C20H14Cl2N2 (P-1, No. 2) / r2SCAN+rVV10 / computed bandgap energy: 3.77 eV